When CdGeN2 (110) in I-42d (terminated by N over CdGe, from the bulk band edges) is calculated with HSE06, the surface ionization energy is 6.40 eV.

When DyBaLiTe3 in Cmcm is calculated with r2SCAN+rVV10, the d_NN(Li–Te) is 2.72 Å, the d_NN(Dy–Te) is 3.05 Å and the d_NN(Ba–Te) is 3.46 Å.

We ran LDA on ordered Hf0.5Ti0.5Ge2 in Amm2 and found that its volume per atom is 16.2 Å^3/atom.

We ran MS0 on beta-Ge3N4 in P63/m (+3.6% shear strain between [1-100] and [11-20]) and found that its electron effective mass is 0.24 m_0.

When Sr3P2 in Ia-3 is calculated with r2SCAN+rVV10, the maximum phonon wavenumber is 284 cm⁻¹, the highest zone-center longitudinal optical phonon frequency is 284 cm⁻¹, the mean phonon frequency is 149 cm⁻¹, the first-moment Debye temperature is 287 K, the width of the largest phonon bandgap is 22 cm⁻¹ and the ZPVE is 27.8 meV per atom.

When conduction-band electrons in AlZnAg2F7 in Imma is calculated with HSE06 + spin-orbit coupling, the Seebeck coefficient at 300 K and a carrier concentration of 1e+18 cm⁻³ is -415 μV K⁻¹, the Seebeck coefficient at 300 K and a carrier concentration of 1e+19 cm⁻³ is -224 μV K⁻¹ and the Seebeck coefficient at 300 K and a carrier concentration of 1e+20 cm⁻³ is -74 μV K⁻¹.

When Zn3Tb in Pnma is calculated with r²SCAN (remark: 4f levels left out), the calculated E_g is 0.00 eV.

We ran a dielectric-dependent hybrid + spin-orbit coupling on the CaHf0.25Sn0.75O3/SrSn0.5Ti0.5O3 heterojunction grown on CaHf0.25Sn0.75O3(001) (remark: this method failed a lab check: barrier for electrons) and found that its CBO (SrSn0.5Ti0.5O3 − CaHf0.25Sn0.75O3) is -0.056 eV.